DFT results

With HISS, we obtain for orthorhombic Zn3Sn2O7 (Cmc21, #36) a calculated largest energy gap near the Fermi level of 4.040 eV and a calculated energy separation between the highest filled and lowest empty states of 4.040 eV.